Within OFR2, Hf2TaTiN2 [Amm2] is found to have a unit-cell volume of 166.9 Å³ and a number of formula units Z of 2.

orthorhombic perovskite LaYO3 was studied in r2SCAN, where its unit-cell volume (20 atoms) equals 305.4 Å³ and its volume per atom equals 15.27 Å³.

Within HSE12+SOC, LaPdZnGa2 [I-4m2] is found to have a unit-cell volume of 198.1 Å³ and a number of atoms in the cell of 10.

Within PBEsol, B2 IrAl is found to have a unit-cell volume of 26.81 Å³ and a number of formula units Z of 1.

Within PET-OMat-S+D3(BJ) (machine-learned potential), C4H9N [P21/c] is found to have a unit-cell volume (Z = 4) of 425.4 Å³.

Within r²SCAN0, Li2BeCl4 [Pnma] is found to have a unit-cell volume of 521.6 Å³ and a number of formula units Z of 4.

AgSn [P6_3/mmc] was studied in LDA, where its unit-cell volume (Z = 2) equals 87.75 Å³ and its volume per atom equals 21.94 Å³.

Within MACE-MPA-0+D3(BJ) (machine-learned potential), cubic antiperovskite Sr3GeO [Pm-3m] is found to have a unit-cell volume (Z = 1) of 124.1 Å³ and a volume per atom of 24.82 Å³.

HfMo2 [Fd-3m] was studied in r2SCAN, where its unit-cell volume equals 430.6 Å³ and its number of formula units Z equals 8.

Within r2SCAN, NbFeC [P4/nmm] is found to have a unit-cell volume of 70.62 Å³ and a number of formula units Z of 2.

In4Al2PSb5 [P3m1] was studied in LDA, where its unit-cell volume (Z = 1) equals 364.5 Å³.

Within r2SCAN, Mn2NiPd [P4/mmm] is found to have a unit-cell volume of 54.04 Å³ and a number of formula units Z of 1.

Within PET-OMat-S+D3(BJ) (machine-learned potential), CuSi2P3 [Imm2] is found to have a unit-cell volume of 209.9 Å³, a number of atoms in the cell of 12 and a volume per atom of 17.49 Å³.

ZrV3S5Te3 [P3m1] was studied in r²SCAN+D3(BJ), where its unit-cell volume (12 atoms) equals 254.5 Å³.

BiIn2SbTe4 [P2/m] was studied in r²SCAN+rVV10, where its unit-cell volume (Z = 1) equals 256.4 Å³.

Ga2Po5 [I4/m] was studied in r²SCAN+rVV10, where its unit-cell volume (Z = 2) equals 476.3 Å³.